First-principles data

Bi0.125Gd0.875VO4 (No. 141), configurationally random alloy by r2SCAN → formation energy -3.11 eV per atom
BaAlSnH (P3m1), (11-20) surface, 9.1 Å film by HISS → calculated smallest direct gap 0.991 eV